Calculated properties

MoCu3Co2 [P-6m2]
functional: DFT-LDA
remark: doubtful
MCA energy (positive for easy-axis anisotropy): -0.148 meV per atom
magneto-crystalline anisotropy energy (MAE) per volume (positive values favour an easy axis): -1.979 MJ/m³